{"formula": "(ClO2F)(ClF)", "sg": "P1, No. 1", "xc": "r2SCAN+rVV10", "volume of the conventional unit cell [Å³]": 102.1, "number of formula units Z": 1}
{"formula": "Mg6O5Se", "sg": "C2/m, No. 12", "xc": "HSE06", "unit cell volume (24 atoms) [Å³]": 267.7}